## Fe3Co2 (I4/mmm)
PET-OMat-S (machine-learned potential) results
ΔEf: -0.01 eV atom⁻¹

## Ca4NaB3N6 (Im-3m)
rVV10 results
ΔEf: -1.24 eV atom⁻¹

## Hf2YN (Cmmm)
r²SCAN results
ΔEf: -0.93 eV atom⁻¹

## In3Al3N2Sb4 (P3m1)
r²SCAN+SOC results
ΔEf: 0.06 eV atom⁻¹